First-principles data

stannite-type InZn2CuSe4
functional: r2SCAN
frequency of the most intense Raman mode: 176 cm^-1
area percentage of the strongest Raman peak: 56
absolute Raman efficiency of the dominant peak: 8200 ×10⁻⁹ per cm per sr
total Raman scattering efficiency: 15000 ×10⁻⁹ per cm per sr
average electronic dielectric constant: 8.10

Ga2SrSe2S2 [Cccm, No. 66]
functional: r2SCAN+rVV10 and r2SCAN
frequency of the most intense Raman mode: 259 cm^-1
area percentage of the strongest Raman peak: 36
absolute Raman efficiency of the dominant peak: 1500 ×10⁻⁹ per cm per sr
total Raman scattering efficiency: 4300 ×10⁻⁹ per cm per sr
average electronic dielectric constant: 5.32

AlZn2CuTe4 [I-42m, No. 121]
functional: r2SCAN+rVV10 and r2SCAN
frequency of the most intense Raman mode: 138 cm^-1
area percentage of the strongest Raman peak: 60
absolute Raman efficiency of the dominant peak: 1600 ×10⁻⁹ per cm per sr
total Raman scattering efficiency: 2700 ×10⁻⁹ per cm per sr
average electronic dielectric constant: 8.21

ZnCaSrAs2 [Cmc21, No. 36]
functional: r2SCAN+rVV10 and r2SCAN
frequency of the most intense Raman mode: 108 cm^-1
area percentage of the strongest Raman peak: 16
absolute Raman efficiency of the dominant peak: 580 ×10⁻⁹ per cm per sr
total Raman scattering efficiency: 3500 ×10⁻⁹ per cm per sr
average electronic dielectric constant: 9.12

Co2MnAl [Fm-3m]
functional: r2SCAN
frequency of the most intense Raman mode: 247 cm^-1

RbAuI4O12 [C2, No. 5]
functional: r2SCAN
frequency of the most intense Raman mode: 743 cm^-1
area percentage of the strongest Raman peak: 16
absolute Raman efficiency of the dominant peak: 820 ×10⁻⁹ per cm per sr
total Raman scattering efficiency: 5000 ×10⁻⁹ per cm per sr
average electronic dielectric constant: 3.93

CuMgInTe3 [Cm]
functional: r2SCAN+rVV10 and r2SCAN
frequency of the most intense Raman mode: 140 cm^-1
area percentage of the strongest Raman peak: 34
absolute Raman efficiency of the dominant peak: 6500 ×10⁻⁹ per cm per sr
total Raman scattering efficiency: 19000 ×10⁻⁹ per cm per sr
average electronic dielectric constant: 8.46

silver metasilicate [P212121, No. 19]
functional: r2SCAN
frequency of the most intense Raman mode: 971 cm^-1
area percentage of the strongest Raman peak: 25
absolute Raman efficiency of the dominant peak: 180 ×10⁻⁹ per cm per sr
total Raman scattering efficiency: 720 ×10⁻⁹ per cm per sr
average electronic dielectric constant: 4.34